Calculated properties

Y5Co2Sb in Fmmm by r2SCAN meta-GGA → mean Y Bader volume 19.6 Å^3, mean Co Bader volume 28.8 Å^3, mean Sb Bader volume 42.6 Å^3
AgBi in P21/m, #11 by r2SCAN+rVV10 → mean Ag Bader volume 20.0 Å^3, mean Bi Bader volume 28.0 Å^3
Tl5YTe4 in C2/m, #12 by r2SCAN+rVV10 → mean Tl Bader volume 31.7 Å^3, mean Y Bader volume 16.9 Å^3, mean Te Bader volume 42.2 Å^3
Au3Sn2Ge in Cmc21, #36 by r2SCAN meta-GGA → mean Au Bader volume 24.1 Å^3, mean Sn Bader volume 22.3 Å^3, mean Ge Bader volume 17.5 Å^3
C10H10AgF6N4PS in P21212, #18 by r2SCAN+rVV10 → mean Ag Bader volume 21.3 Å^3, mean C Bader volume 8.9 Å^3, mean P Bader volume 2.1 Å^3, mean N Bader volume 14.1 Å^3, mean H Bader volume 5.8 Å^3, mean S Bader volume 26.1 Å^3
VWO4 in Pna21, #33 by r2SCAN+U → mean V Bader volume 7.7 Å^3, mean W Bader volume 9.7 Å^3, mean O Bader volume 11.6 Å^3
Sr3TeS2 in P-3m1, #164 by r2SCAN+rVV10 → mean Sr Bader volume 19.5 Å^3, mean Te Bader volume 48.4 Å^3, mean S Bader volume 37.3 Å^3
Na2TlBiSe4 in P2/m, #10 by r2SCAN+rVV10 → mean Na Bader volume 9.7 Å^3, mean Tl Bader volume 21.5 Å^3, mean Bi Bader volume 23.0 Å^3, mean Se Bader volume 35.4 Å^3
La2ScCrSe6 in P21/c, #14 by r2SCAN meta-GGA → mean La Bader volume 21.5 Å^3, mean Sc Bader volume 10.7 Å^3, mean Cr Bader volume 10.8 Å^3, mean Se Bader volume 30.5 Å^3
Ag2Se in Pnma, #62 by r2SCAN meta-GGA → mean Ag Bader volume 18.6 Å^3, mean Se Bader volume 24.0 Å^3
CsNaAc2O4 in Cmcm by r2SCAN meta-GGA → mean Cs Bader volume 35.9 Å^3, mean Na Bader volume 7.9 Å^3, mean Ac Bader volume 23.6 Å^3, mean O Bader volume 18.3 Å^3
AgHg2InS4 in Cm, #8 by r2SCAN+rVV10 → mean Ag Bader volume 22.4 Å^3, mean Hg Bader volume 24.9 Å^3, mean In Bader volume 19.4 Å^3, mean S Bader volume 26.9 Å^3